First-principles data

HgBeTe2 in Cm, at 300 K by r²SCAN+rVV10 → frequency below which phonons contribute 50% of κL 24 cm⁻¹, frequency below which phonons contribute 90% of κL 83 cm⁻¹
Sc₃VO₄Br₄ in Fmm2, at 1.5 GPa by r²SCAN+D3(BJ)-ATM → net spin moment 0.17 Bohr magnetons per atom
PON in I2₁2₁2₁ by DFT (r2SCAN) → B0 58 GPa [measured: PON (cristobalite-type, I-42d): bulk modulus = 59.8 GPa (single crystal, 298 K, fourth-order Birch-Murnaghan fit to 55 GPa, single-crystal X-ray diffraction)]
TbDyCu₂O₂Se₂ in P4mm by r²SCAN shifted to the HSE06 gap (remark: 4f levels left out) → calculated onset–gap separation (E_onset − E_gap) 0.05 eV, E_onset (direct absorption, α = 10/μm) 3.53 eV, absorption coefficient at 589 nm from direct transitions 0.00 per μm, maximum theoretical PV efficiency for a 0.5-micrometer-thick absorber (direct absorption only) 12.5 %
C₂₂H₂₇Cl₂NSn in C2 by r²SCAN+rVV10 → effective mass mn* for electrons 2° away from the c axis 2.1 m₀, effective electron mass at 2° to the a* axis 22 m₀, electron m* (∥ b) 31 m₀
Fe2Co2Ni in R3m, (11-20) surface, 4.9 Å film by hybrid DFT (HSE06) → calculated band gap 0.00 eV
AlN in F-43m, +3.6% shear strain between [001] and [110] by DFT-PBEsol → lowest q = 0 optical phonon frequency ν_opt (minus sign if imaginary) 636.0 cm⁻¹
Fe (110) bonded to LaScO₃ (100) (orthorhombic perovskite structure) by r²SCAN+rVV10 → interface spacing 1.60 Å
CaAlSiH in P3m1 by r²SCAN with spin–orbit coupling (remark: The undoped crystal's own electrons and holes change the coefficient by 10 μV/K or more up to 10¹⁸ per cm³ at 600 K and up to 10¹⁹ at 900 K, and the second set's often at heavier doping and lower temperature too. Those values, of which some even have their sign reversed, hang on the gap, and on giving electrons and holes the same relaxation time. r2SCAN usually makes a gap too narrow. HSE06 gives these bands a gap of 0.89 eV) → undoped conductivity σ divided by scattering time τ at 600 K 0.015 ×10¹⁸ per Ω m s, undoped conductivity σ divided by scattering time τ at 900 K 0.21 ×10¹⁸ per Ω m s
Zr4GeN2 in Cmcm by DFT (r2SCAN) (remark: metallic, and in good metals electrons carry most of the heat) → B/G ratio 1.90, longitudinal elastic wave velocity (vl) 6.61 km s⁻¹, transverse speed of sound 3.68 km s⁻¹, average elastic wave velocity vm 4.09 km s⁻¹, TD 488 K, κL,min 1.2 W/mK
GeP₃ in R3̄m, p-type conduction by r²SCAN with spin–orbit coupling (remark: The undoped crystal's own electrons and holes change the coefficient by 10 μV/K or more up to 10²¹ per cm³ at 300 K, up to 10²¹ at 600 K and up to 10²¹ at 900 K, and the second set's often at heavier doping and lower temperature too. Those values hang on the overlap, and on giving electrons and holes the same relaxation time. r2SCAN can close a real gap. HSE06 gives these bands no gap) → maximum power factor divided by relaxation time at 300 K 0.34 ×10¹⁰ W/(m K² s), maximum power factor divided by relaxation time at 600 K 1.3 ×10¹⁰ W/(m K² s), maximum power factor divided by relaxation time at 900 K 3.1 ×10¹⁰ W/(m K² s)
CaCu in R3̄m by r²SCAN+rVV10 → Drude plasma frequency 4.80 eV, root-mean-square Fermi velocity 6.43 ×10⁵ m/s, λ × ρ0 14.6 ×10⁻¹⁶ Ω m², ħω_p,min 4.68 eV, maximum Drude plasma frequency 4.86 eV, best-axis ρλ 14.2 ×10⁻¹⁶ Ω m²